Simulation summary

At the r2SCAN with HSE06 band edges level, a magnesium vacancy defect in Mg2SnGeN4 (Pmn21, #31) (chemical potentials set by the host's decomposition products) shows an E_f(q = +4, EF = E_VBM) of 3.66 eV, an E_f(q = +3, EF = E_VBM) of 3.80 eV, an E_f(q = +2, EF = E_VBM) of 4.20 eV, an E_f(q = +1, EF = E_VBM) of 5.32 eV, an E_f(q = -1, EF = E_VBM) of 7.01 eV and an E_f(q = -2, EF = E_VBM) of 8.96 eV.
According to r²SCAN, C15 Laves phase CeIr2 has a ρ_calc of 15.97 g/cm3, an E_hull (compound itself excluded from the hull) of -96 meV per atom and a cohesive energy Ec of 6.90 eV per atom.
According to r²SCAN, ZrRhPdGa (F-43m, #216) has a 4s-projected electron count per Ga site in the occupied bands of 1.2, an occupied Ga 4s band center relative to the Fermi level of -7.25 eV, a 4p-projected electron count per Ga site in the occupied bands of 2.4 and an occupied Ga 4p band center relative to the Fermi level of -3.44 eV.
According to HSE, the (100) surface of K2PO3F (Pnma, #62) (K-terminated, with F beneath, from the bulk band edges) has a surface EA of -0.77 eV.
At the r²SCAN level, Na2Pd3O4 (Immm, #71) (at 300 kelvin) shows a frequency ω at which the normalized cumulative κL of 100 nm grains reaches 50% of 111 cm⁻¹ and a frequency ω at which the normalized cumulative κL of 100 nm grains reaches 90% of 203 cm⁻¹.
At the r²SCAN level, MgFeIn4 (Pmma, #51) shows a Fe 3d partial density of states at the Fermi level per eV per Fe atom of 0.74, an In 5s partial density of states at the Fermi level per eV per In atom of 0.048 and an In 5p partial density of states at the Fermi level per eV per In atom of 0.21.
According to r2SCAN+rVV10, Sr5Ge2Sb2 (Cmce, #64) has a germanium electric field gradient (Vzz) of 1.19 ×10²¹ V/m², a quadrupole asymmetry parameter for germanium of 0.53, a size of the Ge NMR quadrupolar coupling CQ of 5.66 MHz, a highest nuclear quadrupole resonance frequency of germanium of 0.921 MHz, an antimony electric field gradient (Vzz) of 2.32 ×10²¹ V/m² and a quadrupole asymmetry parameter for antimony of 0.98.
At the rVV10 level, In3Ga3SeTe5 (Cm, #8) shows an E_f of -0.33 eV per atom.
At the HSE level, RbVTe2 (C2/c) shows a calculated bandgap energy of 0.66 eV.
According to r2SCAN+rVV10, alpha-GeSe (Pnma) (-1% uniaxial strain along [010]) has a lowest Γ-point phonon frequency excluding acoustic modes (imaginary reported as negative) of 32.41 cm⁻¹.
At the r²SCAN level, Ti2TaPd9 (P4/mmm) shows a magnetic moment per atom of 0.00 Bohr magnetons per atom.
At the r²SCAN level, zeta-Fe2N-type W2C shows an E_f of -0.01 eV per atom. When W2C (phase not stated) is measured, the formation enthalpy is -6.3 kcal/mol (298 K, combustion calorimetry).